DFT results

Hf2Zr2Ti3N7 (space group R3m) / PET-OMat-S (machine-learned potential) / formation energy: -1.77 eV atom⁻¹
Rh5Co7 (space group #156) / MACE-MPA-0 (machine-learned potential) / formation energy: 0.06 eV atom⁻¹
Sr2MnZnO2Se2 (space group #8) / HSE / formation energy: -1.97 eV atom⁻¹
NbPd2Pt (space group #139) / r²SCAN / formation energy: -0.54 eV atom⁻¹
NiV2O6 (space group #65) / r²SCAN / formation energy: -2.18 eV atom⁻¹
marcasite RuP2 / AM05 / formation energy: -0.70 eV atom⁻¹
Ca2IrO4 (space group P-62m) / r²SCAN / formation energy: -2.24 eV atom⁻¹
Ba3SnS5 (space group #140) / r²SCAN+rVV10 / formation energy: -1.85 eV atom⁻¹
CsRb2HfBr8 (space group #10) / r²SCAN+rVV10 / formation energy: -1.72 eV atom⁻¹
LiEuPSe4 (space group #40) / HSEsol / formation energy: -1.04 eV atom⁻¹
ordered Li3Sr0.5Ca1.5PN4 (space group #164) / r²SCAN / formation energy: -0.97 eV atom⁻¹
InAlWO6 (space group #150) / r²SCAN+rVV10 / formation energy: -2.49 eV atom⁻¹